{"compound": "Sr2Cu2In", "space_group": "No. 71", "method": "r2SCAN meta-GGA", "bulk modulus [GPa]": 42}
{"compound": "Ba2CrO4", "space_group": "No. 14", "method": "r2SCAN+U", "bulk modulus [GPa]": 66}
{"compound": "Ta5V", "space_group": "No. 65", "method": "r2SCAN meta-GGA", "bulk modulus [GPa]": 189}
{"compound": "Sc2TaPd9", "space_group": "No. 123", "method": "r2SCAN meta-GGA", "bulk modulus [GPa]": 178}
{"compound": "BiZr2O2", "space_group": "No. 139", "method": "r2SCAN meta-GGA", "bulk modulus [GPa]": 142}
{"compound": "C16H10N2OS", "space_group": "P-1", "method": "r2SCAN+rVV10", "bulk modulus [GPa]": 13}
{"compound": "Ca2Pt3Si", "space_group": "No. 166", "method": "r2SCAN meta-GGA", "bulk modulus [GPa]": 136}
{"compound": "Na3ScBr6", "space_group": "P-31c", "method": "r2SCAN meta-GGA", "bulk modulus [GPa]": 18}
{"compound": "SrRhIrGa2", "space_group": "No. 129", "method": "r2SCAN meta-GGA", "bulk modulus [GPa]": 116}
{"compound": "Ti4FePd3", "space_group": "P4/mmm", "method": "r2SCAN meta-GGA", "bulk modulus [GPa]": 153}
{"compound": "Mg14MnFeO16", "space_group": "Pmmm", "method": "r2SCAN+U", "bulk modulus [GPa]": 166}
{"compound": "Y2VSbO8", "space_group": "No. 119", "method": "GGA-PBEsol", "bulk modulus [GPa]": 133}